Task: estimate the r2SCAN meta-GGA result for Ba3GeO (space group Imma).
Answer: unit cell volume (20 atoms) 620.1 Å³

Task: estimate the DFT (PBEsol) result for SrAl4 (space group I4/mmm, tetragonal).
Answer: unit cell volume 218.1 Å³, number of atoms in the cell 10 and volume per atom 21.81 Å³

Task: estimate the r2SCAN meta-GGA result for Sc4TiO8 (space group Cm, monoclinic).
Answer: unit cell volume 665.1 Å³ and number of atoms in the cell 52

Q: What does r²SCAN+U give for K2CuPt2O6 (space group C2/m, monoclinic)?
A: The conventional cell volume is 305.1 Å³ and the number of atoms in the cell is 22.

Task: estimate the HSE06 hybrid DFT result for TmLa2O4I (space group P4/mmm, tetragonal).
Answer: unit-cell volume 158.1 Å³ and number of formula units Z 1

Task: estimate the DFT (PBEsol) result for CdZn (space group Fd-3m).
Answer: cell volume 288.8 Å³ and number of formula units Z 8

Q: What does DFT (PBEsol) give for Mn2CoCuGe2 (space group P-6m2, hexagonal)?
A: The unit cell volume is 73.10 Å³, the number of atoms in the cell is 6 and the volume per atom is 12.18 Å³.

Q: What does DFT-LDA give for CaCuAs (space group P-6m2, hexagonal)?
A: The unit-cell volume (Z = 1) is 57.14 Å³ and the volume per atom is 19.05 Å³.

Task: estimate the PET-OMat-S (machine-learned potential) result for NbSiC2 (space group P3m1).
Answer: unit cell volume (16 atoms) 199.3 Å³ and volume per atom 12.46 Å³

Q: What does DFT (PBEsol) give for LaY2Co2 (space group C2/m, monoclinic)?
A: The volume of the conventional unit cell (20 atoms) is 439.0 Å³.

Task: estimate the r2SCAN meta-GGA result for SrRh3Ga2 (space group P6/mmm, hexagonal).
Answer: cell volume V (Z = 1) 105.9 Å³ and volume per atom 17.65 Å³

Q: What does PET-OMat-S (machine-learned potential) give for TiVO4 (space group P21/m)?
A: The unit cell volume is 201.2 Å³ and the number of atoms in the cell is 12.

Q: What does r2SCAN meta-GGA give for Mg2ThS4 (space group Pnma, orthorhombic)?
A: The volume of the unit cell (28 atoms) is 576.2 Å³.

Q: What does r²SCAN+D3(BJ)-ATM give for Bi3ScS3Te3 (space group Pm, monoclinic)?
A: The conventional cell volume (10 atoms) is 295.8 Å³.

Q: What does r2SCAN meta-GGA give for In2GaBP4 (space group Aem2, orthorhombic)?
A: The unit cell volume (Z = 4) is 647.2 Å³.

Task: estimate the HSE06 hybrid DFT result for ZnMoF6 (space group R-3, rhombohedral).
Answer: unit cell volume (hexagonal axes) 345.5 Å³, number of formula units Z 3 and volume per atom 14.40 Å³

Q: What does r²SCAN+rVV10 give for LaPd2Sb2 (space group P4/nmm)?
A: The cell volume V (Z = 2) is 226.7 Å³ and the volume per atom is 22.67 Å³.

Q: What does AM05 give for PtNiCuAl3 (space group P4mm)?
A: The volume of the conventional unit cell is 78.09 Å³ and the number of formula units Z is 1.

Q: What does DFT (PBE) give for LuFe2O4 (space group R-3m, rhombohedral)?
A: The unit-cell volume (hexagonal axes) is 257.9 Å³ and the number of formula units Z is 3.

Task: estimate the r2SCAN meta-GGA result for PuCoGeH2 (space group Cmcm, orthorhombic).
Answer: unit cell volume 233.0 Å³ and number of atoms in the cell 20

Q: What does r2SCAN meta-GGA give for B2 PdAl (space group Pm-3m, cubic)?
A: The volume of the conventional unit cell (2 atoms) is 28.42 Å³.

Q: What does HSE06 hybrid DFT give for BaMgPH (space group P4/nmm, tetragonal)?
A: The unit-cell volume is 175.8 Å³ and the number of atoms in the cell is 8.

Task: estimate the r²SCANh result for Li2TcCl6 (space group P-31m).
Answer: volume of the unit cell (9 atoms) 184.2 Å³

Task: estimate the DFT-LDA result for Bi3SbSeTe5 (space group Cm, monoclinic).
Answer: cell volume 621.1 Å³, number of formula units Z 2 and volume per atom 31.06 Å³